First-principles data

Au6CuPd5 (Immm, no. 71) | r2SCAN meta-GGA | g(EF) 0.42 per eV per atom
Ba2CuGa3Zn4 (P-4m2, no. 115) | r2SCAN meta-GGA | Vzz at the Ba nucleus -3.62 ×10²¹ V/m² | (Vxx − Vyy)/Vzz at the Ba site 0.45 | Ba quadrupolar coupling constant CQ (absolute value) 20.6 MHz | highest Ba NQR frequency 10.7 MHz | Vzz at the Cu nucleus 5.17 ×10²¹ V/m² | (Vxx − Vyy)/Vzz at the Cu site 0.00
Sr2AuAl3 (Fmmm) | r2SCAN meta-GGA | elastic constant C11 36.6 GPa | elastic constant C12 34.0 GPa | elastic constant C13 36.8 GPa | elastic constant C22 107 GPa | elastic constant C23 32.3 GPa | elastic constant C33 106 GPa
K3NiO9Os2 (P-3m1, no. 164) | r2SCAN+U | maximum spin moment within an atomic sphere 1.76 Bohr magnetons